SnGeO4 in Cmmm was studied in r2SCAN+rVV10, where its unit cell volume equals 127.6 Å³ and its number of formula units Z equals 2.

ZnMnTe2 in Pmmm was studied in PBEsol, where its conventional cell volume (Z = 1) equals 90.33 Å³ and its volume per atom equals 22.58 Å³.

Within r²SCAN, Ga$_{5}$PdRh$_{4}$ in P4/mmm is found to have a cell volume of 137.6 Å³ and a number of formula units Z of 1.

Within SevenNet-0 (machine-learned potential), AgScTe$_{2}$ in P3m1 is found to have a cell volume V of 120.1 Å³ and a number of atoms in the cell of 4.

Within PBEsol, cubic BAs in F$\bar{4}$3m is found to have a cell volume (Z = 4) of 109.1 Å³.

Within HSE06+D3, In$_{2}$MnF$_{6}$ in Imma is found to have a conventional cell volume (36 atoms) of 652.3 Å³ and a volume per atom of 18.12 Å³.

Within r²SCAN, NiEuSi$_{3}$ in I4mm is found to have a cell volume V (10 atoms) of 162.7 Å³.

Within r²SCAN, SnNi$_{9}$Mn$_{2}$ in P4/mmm is found to have a volume of the unit cell of 139.9 Å³, a number of formula units Z of 1 and a volume per atom of 11.66 Å³.

ZnBeGe$_{2}$As$_{4}$ in Pc was studied in r²SCAN, where its volume of the conventional unit cell equals 338.6 Å³ and its number of atoms in the cell equals 16.

Zn$_{2}$SeTe in P3m1 was studied in HISS+SOC, where its unit-cell volume equals 306.9 Å³ and its number of formula units Z equals 3.

Ta$_{2}$Ba$_{3}$Se$_{9}$ in P2$_{1}$/c was studied in optB86b-vdW, where its cell volume V equals 1576 Å³, its number of formula units Z equals 4 and its volume per atom equals 28.14 Å³.

Xe in Im$\bar{3}$m was studied in vdW-DF3-opt2, where its unit cell volume (2 atoms) equals 116.2 Å³.

Within PBEsol, ordered Mg$_{0.75}$Cd$_{0.25}$Ge$_{0.5}$Si$_{0.5}$N$_{2}$ in P1 is found to have a unit cell volume (16 atoms) of 184.4 Å³.

PaRuGa2 in Cmcm was studied in r²SCAN, where its unit cell volume equals 290.9 Å³ and its number of atoms in the cell equals 16.

Cu$_{2}$SO$_{4}$ in P$\bar{4}$2$_{1}$c was studied in r2SCAN+D4, where its cell volume V (Z = 2) equals 174.3 Å³.

Ca2Ir2B in Immm was studied in r²SCAN, where its unit-cell volume equals 178.8 Å³ and its number of atoms in the cell equals 10.